When ScSbO4 in Cmmm, orthorhombic is calculated with DFT (r2SCAN), the K/μ is 1.92, the longitudinal speed of sound is 7.78 km s⁻¹, the shear sound velocity is 4.31 km s⁻¹, the mean acoustic wave velocity is 4.80 km s⁻¹, the Debye temperature θ_D is 627 K and the κ_ph,min is 1.8 W/(m·K).
We ran r2SCAN+rVV10 on NaB6C6N12H30I in R-3, rhombohedral and found that its K/μ is 2.18, its longitudinal speed of sound is 4.24 km s⁻¹, its shear sound velocity is 2.26 km s⁻¹, its mean acoustic wave velocity is 2.53 km s⁻¹, its Debye temperature θ_D is 350 K and its κ_ph,min is 1.1 W/(m·K).
When MgMnAu2O6 in C2/c is calculated with r2SCAN+U, the K/μ is 1.69, the longitudinal speed of sound is 4.68 km s⁻¹, the shear sound velocity is 2.69 km s⁻¹, the mean acoustic wave velocity is 2.99 km s⁻¹, the Debye temperature θ_D is 391 K and the κ_ph,min is 1.1 W/(m·K).
We ran r2SCAN+U on V2O3F in Imma and found that its K/μ is 1.97, its longitudinal speed of sound is 7.57 km s⁻¹, its shear sound velocity is 4.16 km s⁻¹, its mean acoustic wave velocity is 4.64 km s⁻¹, its Debye temperature θ_D is 631 K and its κ_ph,min is 1.8 W/(m·K).
We ran DFT (r2SCAN) on CaAl2Sb2O7 in R32 and found that its K/μ is 2.33, its longitudinal speed of sound is 5.12 km s⁻¹, its shear sound velocity is 2.68 km s⁻¹, its mean acoustic wave velocity is 3.00 km s⁻¹, its Debye temperature θ_D is 360 K and its κ_ph,min is 0.95 W/(m·K).
We ran DFT (r2SCAN) on AgSbF6 in Ia-3, cubic and found that its K/μ is 2.84, its longitudinal speed of sound is 3.25 km s⁻¹, its shear sound velocity is 1.59 km s⁻¹, its mean acoustic wave velocity is 1.79 km s⁻¹, its Debye temperature θ_D is 219 K and its κ_ph,min is 0.61 W/(m·K).
When Sn2Pd2ScLa in P-3m1, trigonal is calculated with DFT (r2SCAN) (remark: metallic, and in good metals electrons carry most of the heat), the K/μ is 2.21, the longitudinal speed of sound is 4.37 km s⁻¹, the shear sound velocity is 2.32 km s⁻¹, the mean acoustic wave velocity is 2.59 km s⁻¹, the Debye temperature θ_D is 273 K and the κ_ph,min is 0.63 W/(m·K).
When ZrSc3C2Se2 in P3m1, trigonal is calculated with DFT (r2SCAN) (remark: metallic, and in good metals electrons carry most of the heat), the K/μ is 1.39, the longitudinal speed of sound is 7.08 km s⁻¹, the shear sound velocity is 4.29 km s⁻¹, the mean acoustic wave velocity is 4.74 km s⁻¹, the Debye temperature θ_D is 556 K and the κ_ph,min is 1.4 W/(m·K).
When CuPt2Ca4 in R-3m, rhombohedral is calculated with DFT (r2SCAN) (remark: metallic, and in good metals electrons carry most of the heat), the K/μ is 2.30, the longitudinal speed of sound is 3.74 km s⁻¹, the shear sound velocity is 1.96 km s⁻¹, the mean acoustic wave velocity is 2.19 km s⁻¹, the Debye temperature θ_D is 226 K and the κ_ph,min is 0.51 W/(m·K).
We ran r2SCAN+rVV10 on KMo3Te3 in P63/m (remark: metallic, and in good metals electrons carry most of the heat) and found that its K/μ is 1.58, its longitudinal speed of sound is 3.22 km s⁻¹, its shear sound velocity is 1.88 km s⁻¹, its mean acoustic wave velocity is 2.09 km s⁻¹, its Debye temperature θ_D is 209 K and its κ_ph,min is 0.44 W/(m·K).
We ran DFT (r2SCAN) on In5MgCa in P4/mmm, tetragonal (remark: metallic, and in good metals electrons carry most of the heat) and found that its K/μ is 2.42, its longitudinal speed of sound is 3.29 km s⁻¹, its shear sound velocity is 1.70 km s⁻¹, its mean acoustic wave velocity is 1.90 km s⁻¹, its Debye temperature θ_D is 191 K and its κ_ph,min is 0.42 W/(m·K).
We ran DFT (r2SCAN) on HfCuSr2S5 in Cmc21, orthorhombic (remark: metallic, and in good metals electrons carry most of the heat) and found that its K/μ is 1.92, its longitudinal speed of sound is 4.36 km s⁻¹, its shear sound velocity is 2.42 km s⁻¹, its mean acoustic wave velocity is 2.69 km s⁻¹, its Debye temperature θ_D is 285 K and its κ_ph,min is 0.65 W/(m·K).